{"compound": "RbKPdBr2Cl2", "space_group": "P2/m", "method": "AM05", "cell volume V [Å³]": 233.8, "number of formula units Z": 1}
{"compound": "TaAlB₄", "space_group": "P6/mmm", "method": "DFT (r2SCAN)", "cell volume V [Å³]": 52.74, "number of atoms in the cell": 6}